Formula; Theory; E_g (300 K, r2SCAN phonons) [eV]
zinc blende Ge0.5Si0.5; HSE06's gap, shifted by Allen-Heine-Cardona theory (r2SCAN) and a learned potential's expansion (of a structure that only it relaxed); 0.99